Calculated properties

monoclinic ZrO2, Sn_i migration, neutral charge state
functional: HSE06
remark: this method missed its lab check
[1 0 1] migration barrier: 2.00 eV

BN, Al migration by the interstitial mechanism, hexagonal, charge +1
functional: HSE06
remark: this method missed its lab check
ΔE_m for migration in the (0 0 1) plane: 0.20 eV